Computed values

Compound & Space group & Functional & Remark & Result \\
\hline
Ga12O17(OH) & Cm & r²SCAN & - & cell volume 647.9 Å³; number of atoms in the cell 62; volume per atom 10.45 Å³ \\
Sr3MgO4 & Pm-3m & HSE & - & cell volume (8 atoms) 124.7 Å³ \\
Y3RhPd2 & Cmmm & r²SCAN & - & cell volume (24 atoms) 502.1 Å³ \\
ordered BaTe0.6S0.2Se0.2 & Cm & r²SCAN & - & cell volume (20 atoms) 804.6 Å³; volume per atom 40.23 Å³ \\
Sc3Zn2Si4 & C2/m & r²SCAN & - & cell volume 301.6 Å³; number of atoms in the cell 18 \\
LaAlGe & I41md & MACE-MPA-0 (machine-learned potential) & - & cell volume (Z = 4) 283.5 Å³; volume per atom 23.62 Å³ \\
Ta4Mo2SiCN4 & Imm2 & PET-OMat-S (machine-learned potential) & - & cell volume 298.4 Å³; number of atoms in the cell 24 \\
Hf3NiGe2 & Pnma & r²SCAN & - & cell volume 423.3 Å³; number of atoms in the cell 24 \\
AgZnGaTe3 & Cm & HSE & - & cell volume (12 atoms) 363.7 Å³ \\
As2Se3 & R-3m & r2SCAN+D4 & - & cell volume (hexagonal axes, 15 atoms) 348.2 Å³; volume per atom 23.21 Å³ \\
LiCrO2 & C2/m & DFT-LDA & - & cell volume 64.47 Å³; number of atoms in the cell 8; volume per atom 8.059 Å³ \\
TmMn6Sn6 & P6/mmm & r²SCAN & - & cell volume 248.6 Å³; number of formula units Z 1 \\
AuAlSe2 & C2/m & PET-OMat-S (machine-learned potential) & - & cell volume 189.6 Å³; number of atoms in the cell 8 \\
Ag2InGe & Pmma & r²SCAN & - & cell volume (16 atoms) 326.4 Å³ \\
Na2LiTlF6 & Fm-3m & r²SCAN & - & cell volume 552.0 Å³; number of formula units Z 4 \\
YPtSn & Pnma & r²SCAN & - & cell volume 262.1 Å³; number of atoms in the cell 12; volume per atom 21.84 Å³ \\
Zr2MoGe2 & P4/mbm & rMS-RPBEl & - & cell volume (Z = 2) 177.8 Å³ \\
LaNiO6Cl & P312 & GGA-PBEsol & not the ground state & cell volume (9 atoms) 105.7 Å³ \\
AgZn2GaS4 & Pmn21 & GGA-PBEsol & - & cell volume 321.3 Å³; number of atoms in the cell 16; volume per atom 20.08 Å³ \\
Nb5Se2S2 & C2/m & GGA-PBEsol & - & cell volume 313.9 Å³; number of formula units Z 2 \\
RbSi & P3m1 & r2SCAN+D4 & - & cell volume 146.9 Å³; number of atoms in the cell 4 \\
ordered InSe0.125S0.125Te0.75 & Cmm2 & PET-MAD-S 1.6 (machine-learned potential) & - & cell volume 1018 Å³; number of atoms in the cell 32 \\
Li3VO4 & C2/m & GGA-PBEsol & - & cell volume (Z = 2) 131.3 Å³; volume per atom 8.204 Å³ \\
Cu3AuGe & Cmcm & r²SCAN & - & cell volume (Z = 4) 275.8 Å³ \\